DFT results

We ran PET-OMAD-S (machine-learned potential) on strontium gallium nitride (SrGaN) (P4/nmm) and found that its volume of the unit cell (6 atoms) is 108.7 Å³ and its volume per atom is 18.12 Å³. When AlVO4 (aluminum vanadate) (C2/m) is calculated with r2SCAN-L, the volume of the unit cell (24 atoms) is 255.5 Å³. When the Fe-Al compound FeAl6 (Cmcm) is calculated with r2SCAN, the volume of the unit cell (28 atoms) is 410.5 Å³. When magnesium cadmium zinc telluride (MgCdZnTe3) (P2) is calculated with PBEsol, the volume of the unit cell is 169.3 Å³ and the number of formula units Z is 1. We ran PBE on the Sc-Zn compound ScZn12 (I4/mmm) and found that its volume of the unit cell (26 atoms) is 399.4 Å³. We ran PET-OMat-S (machine-learned potential) on Ba2Hg3Ga (Pmm2) (remark: doubtful: it relaxed to a cell whose proportions differ from the given one's by over 8%) and found that its volume of the unit cell is 199.7 Å³, its number of atoms in the cell is 6 and its volume per atom is 33.29 Å³. We ran r2SCAN+rVV10 on CsGeCl3 (R3m) and found that its volume of the unit cell (hexagonal axes, 15 atoms) is 459.4 Å³. We ran PBE on titanium vanadium fluoride (TiVF6) (P-31c) and found that its volume of the unit cell (16 atoms) is 210.9 Å³. When NbW (Cmmm) is calculated with SevenNet-0 (machine-learned potential), the volume of the unit cell is 68.54 Å³ and the number of formula units Z is 2. When Ti (titanium) (R-3m) is calculated with PET-OMat-S (machine-learned potential), the volume of the unit cell (hexagonal axes, 9 atoms) is 156.0 Å³. When PtCrGeO6 (P4_2nm) is calculated with r2SCAN, the volume of the unit cell (Z = 2) is 177.8 Å³. We ran r2SCAN on Ti2CoAl3 (P63/mmc) and found that its volume of the unit cell (12 atoms) is 176.9 Å³. When pyrochlore Lu2Ti2O7 (Fd-3m) is calculated with r2SCANh, the volume of the unit cell is 994.4 Å³ and the number of formula units Z is 8. We ran r2SCAN on the Sr-In-Al compound Sr5InAl2 (I4/mcm) and found that its volume of the unit cell is 1227 Å³ and its number of formula units Z is 4. When MnNi14Ir (Amm2) is calculated with r2SCAN, the volume of the unit cell is 352.3 Å³ and the number of atoms in the cell is 32. We ran r2SCAN+U on barium cobalt manganese oxide (BaCo2Mn2O8) (C2/m) and found that its volume of the unit cell is 349.4 Å³ and its number of atoms in the cell is 26. We ran PBE on tantalum iron cobalt carbide (Ta5Fe2Co3C5) (Pmmn) and found that its volume of the unit cell is 312.6 Å³ and its number of formula units Z is 2. When KPtPb4 (Immm) is calculated with r2SCAN, the volume of the unit cell is 844.8 Å³ and the number of formula units Z is 4. When La8MnGa3 (P63mc) is calculated with PBE, the volume of the unit cell is 707.0 Å³ and the number of formula units Z is 2. When the Hf-Zr-Ti-Sn compound Hf2ZrTi3Sn3 (Amm2) is calculated with BEEF-vdW, the volume of the unit cell (Z = 2) is 374.6 Å³. When titanium niobium oxide (TiNbO4) (I-4m2) is calculated with PBE, the volume of the unit cell (Z = 2) is 150.8 Å³. When C13H16N2O3Pd (P-1) is calculated with r2SCAN+rVV10, the volume of the unit cell is 628.6 Å³ and the number of formula units Z is 2. We ran r2SCAN+rVV10 on AsON (Pmn2_1) and found that its volume of the unit cell is 61.80 Å³ and its number of formula units Z is 2. When lithium lanthanum iron oxide (LiLa2FeO6) (R-3) is calculated with HSE06 (remark: not the ground state), the volume of the unit cell (hexagonal axes) is 335.5 Å³, the number of atoms in the cell is 30 and the volume per atom is 11.18 Å³. We ran TPSS on RuPdZnGa (Pmmm) and found that its volume of the unit cell (Z = 1) is 54.99 Å³ and its volume per atom is 13.75 Å³. When Ba2SnCl6 (P-62m) is calculated with r2SCAN+rVV10, the volume of the unit cell is 242.1 Å³ and the number of formula units Z is 1. When Hf5Sn4 (P63/mcm) is calculated with r2SCAN, the volume of the unit cell is 388.4 Å³ and the number of formula units Z is 2. When SrCaCuP2 (Cmc21) is calculated with PBEsol, the volume of the unit cell (20 atoms) is 437.8 Å³. When Al8As7Sb (P-4m2) is calculated with PBEsol, the volume of the unit cell is 377.1 Å³, the number of formula units Z is 1 and the volume per atom is 23.57 Å³. When LiAgIn2S4 (I-4) is calculated with r2SCAN, the volume of the unit cell (16 atoms) is 379.7 Å³ and the volume per atom is 23.73 Å³. When ZnF2 (zinc fluoride) (Pbcn) is calculated with r2SCAN+rVV10, the volume of the unit cell is 134.5 Å³ and the number of atoms in the cell is 12. We ran PBEsol on the Mn-Co-Sn compound Mn3Co3Sn2 (P-4m2) and found that its volume of the unit cell (8 atoms) is 106.7 Å³.